| Formula | Space group | Case | Theory | Remark | Result |
|---|---|---|---|---|---|
| CoNi | Cm | - | DFT-r2SCAN | - | computed band gap 0.00 eV |
| fluorite CaF₂ | - | scandium dopant on a calcium site | r2SCAN with HSE06 band edges | - | emission width at 300 K (hole capture at charge 0) 0.77 eV |
| ordered Mg₀.₇₅Cd₀.₂₅O | R-3m | in the unit cell of Mg₃ZnO₄ | M06-SX | - | computed smallest direct gap 5.042 eV |
| zircon (ZrSiO₄) | - | yttrium–fluorine complex (Y_Zr–F_O) | DFT-HSE06 | the host may rearrange around F_O–Y_Zr(-2); shallow levels aren't counted | lowest stable charge -2 e |
| YRuO₄ | P2₁/c | - | DFT-r2SCAN | - | field gradient Vzz (Y) 7.91 ×10²¹ V/m²; field gradient's asymmetry (Y) 0.40; field gradient Vzz (Ru) 3.28 ×10²¹ V/m²; field gradient's asymmetry (Ru) 0.31; quadrupole coupling size (Ru) 36.5 MHz; highest NQR line (Ru) 10.7 MHz |
| Sr₃Rh₈B₆(111) | Fmmm | - | DFT-r2SCAN | - | surface energy 1.70 J/m2 |
| cubic LaAlO₃(110) covered by cubic ZrRu(110) | - | - | r2SCAN+rVV10 | - | shortest distance across 2.03 Å; interface dipole 0.98 eV |
| CaCu2P2 | I4/mmm | (001) surface, ending in half a plane of Ca over P | DFT-r2SCAN | - | tensile surface stress averaged over directions 2.2 N/m |
| SrCo(CO₃)₂ | P-1 | - | r2SCAN+U | - | energy above hull 26 meV/atom; density 3.81 g/cm³ |
| Y₂S₃ | R-3c | - | r2SCAN+rVV10 | - | bulk modulus 78 GPa |
| ZrRuI₆ | P31m | - | r2SCAN+rVV10 | - | lowest optical phonon at the zone centre (negative if imaginary) 37.45 cm⁻¹ |
| Ti5Si3O | P63/mcm | - | DFT-r2SCAN | - | nearest neighbours (Ti–O) 2.17 Å; nearest neighbours (Ti–Ti) 2.56 Å; nearest neighbours (Ti–Si) 2.58 Å |
| K₃Tm₂SbTe₆ | C2/m | - | r2SCAN+rVV10 | - | mean electron mass 1.70 m_e |
| Cd₂InBi₅ | Cm | - | r2SCAN+rVV10 | - | states at Fermi level with spin-orbit coupling 0.41 per eV per atom |
| CaZrSb₂ | P-3m1 | - | DFT-r2SCAN | - | energy of formation -0.97 eV/atom |
| trigonal SiO₂(10-10) covered by λ-NdBO₃(100) | - | - | r2SCAN+rVV10 | - | shortest distance across 1.63 Å |